Ge2W2Mo3N4Te6S2 in P3 by MPB, on r²SCAN with the gap of HSE06 -> minimum waveguide pitch (two guides, λ = 1550 nm) 946 nm